Simulation summary

diopside (CaMgSi2O6) in C2/c by HSE06 => minimum direct CB1–CB2 splitting near the CBM (HSE06, up to 5 eV) 1.93 eV